{"compound": "MoSb", "space_group": "Pnma", "method": "r²SCAN+rVV10", "unit cell volume [Å³]": 155.4, "number of formula units Z": 4}
{"compound": "Sn2TeSe5S", "space_group": "Cm", "method": "r²SCAN+D3(BJ)", "cell volume [Å³]": 476.1, "number of atoms in the cell": 18, "volume per atom [Å³]": 26.45}
{"compound": "Ir3Ga5", "space_group": "P-4n2", "method": "r2SCAN", "unit-cell volume (Z = 4) [Å³]": 482.6}
{"compound": "TaPd3", "space_group": "P63/mmc", "method": "LAK", "unit cell volume (Z = 2) [Å³]": 129.3}
{"compound": "NaMo6Se8", "space_group": "R-3", "method": "PBEsol", "volume of the conventional unit cell (hexagonal axes, Z = 3) [Å³]": 911.0, "volume per atom [Å³]": 20.25}
{"compound": "Mg2Zn2Mo5N9", "space_group": "P3m1", "method": "r2SCAN", "volume of the conventional unit cell (Z = 1) [Å³]": 175.7}
{"compound": "HfTiCoCu", "space_group": "F-43m", "method": "r2SCAN", "conventional cell volume [Å³]": 243.2, "number of formula units Z": 4, "volume per atom [Å³]": 15.20}
{"compound": "HgZnS2", "space_group": "Pmn2_1", "method": "SevenNet-l3i5 (machine-learned potential)", "unit cell volume [Å³]": 187.1, "number of atoms in the cell": 8}
{"compound": "Pb3CGe2", "space_group": "P3m1", "method": "PET-OMat-S (machine-learned potential)", "cell volume V [Å³]": 172.0, "number of formula units Z": 1}
{"compound": "TiSO", "space_group": "Cmmm", "method": "SevenNet-l3i5 (machine-learned potential)", "unit cell volume [Å³]": 173.3, "number of atoms in the cell": 12, "volume per atom [Å³]": 14.44}
{"compound": "W (tungsten)", "method": "LDA", "volume of the conventional unit cell [Å³]": 30.78, "number of atoms in the cell": 2}
{"compound": "Nb3VSe10", "space_group": "Pm", "method": "PBEsol", "cell volume V [Å³]": 356.9, "number of atoms in the cell": 14}